Within r2SCAN, the (001) face of Ni₃Pt in Pmmm (top layer Ni, then Pt) is found to have a work function of 4.36 eV. The (112) face of Cu₇Be₆ in I4/mmm was studied in r2SCAN, where its work function equals 4.95 eV. The (0001) face of Mg₃Ta₆O₁₁ in P3̄m1 (top layer Mg, then Mg and 3 O) was studied in r2SCAN, where its work function equals 3.69 eV. Within r2SCAN, the (100) face of YCoGe in Pnma (top layer Ge, then Co) is found to have a work function of 4.53 eV. Within r2SCAN, the (121) face of MnPd₄ in I4/m (top layer MnPd₄, then MnPd₄) is found to have a work function of 4.92 eV. The (001) face of MnNi₂Al₃ in P4/mmm (top layer Al, then Ni, Al and Ni) was studied in r2SCAN, where its work function equals 4.09 eV. Within r2SCAN+rVV10, the (101̄1) face of InCr₃VTe₈ in R3m (top layer Cr, then 3 Te) is found to have a work function of 4.66 eV. Within r2SCAN+rVV10, the (0001) face of Bi₁₀Se₃ in R3̄m is found to have a work function of 4.16 eV. The (101̄0) face of Sc₆NiSb₂ in P6̄2m was studied in r2SCAN, where its work function equals 3.58 eV. Within r2SCAN+rVV10, the (110) surface of La2InTe in P4/mmm is found to have a work function of 2.98 eV. Within PBEsol, the (110) face of CdSn₃Se₄ in P4/mmm (14.7 Å film) is found to have a work function of 4.10 eV. In the lab, Pt (Fm-3m) shows a work function of 5.64 eV (polycrystal, photoelectric effect). Within r2SCAN, the (0001) face of hcp platinum is found to have a work function of 5.82 eV.